Computed values

Q: What does r2SCAN give for Cs3Tl2InO6 (space group C2/m)?
A: The mean interatomic distance between thallium and its 6 nearest neighbouring atoms is 2.352 angstrom and the mean interatomic distance between indium and its 6 nearest neighbouring atoms is 2.253 angstrom.